DFT results

compound  symmetry  method  result
SrO  P63/mmc  HSE06 hybrid DFT  unit cell volume 81.39 Å³; number of atoms in the cell 4
Ga3Cu2La2  Cmcm  r2SCAN meta-GGA  unit cell volume 587.2 Å³; number of atoms in the cell 28; volume per atom 20.97 Å³
BePt  P213  DFT (PBE)  unit cell volume (8 atoms) 96.00 Å³
GaMg  Pm-3m  optB86b-vdW  unit cell volume (2 atoms) 38.00 Å³; volume per atom 19.00 Å³
ZrPtSi  Pnma  DFT-LDA  unit cell volume 189.1 Å³; number of atoms in the cell 12
L12 Pt3Co  -  r2SCAN meta-GGA  unit cell volume (4 atoms) 58.00 Å³
Ga2InAs2Sb  P3m1  DFT-LDA  unit cell volume 156.6 Å³; number of formula units Z 1; volume per atom 26.11 Å³
IrBr2Cl  C2/m  r2SCAN+rVV10  unit cell volume (16 atoms) 400.3 Å³
Ba2TbNbO6  I4/m  r2SCAN meta-GGA  unit cell volume (20 atoms) 304.2 Å³
In2Cd3Se6  R3  r2SCAN+rVV10  unit cell volume (hexagonal axes, Z = 3) 950.4 Å³
SiO2  C2/c  Tersoff (force field)  unit cell volume 383.5 Å³; number of formula units Z 8
Zn2SeTe  P3m1  Stillinger-Weber (force field)  unit cell volume 102.6 Å³; number of formula units Z 1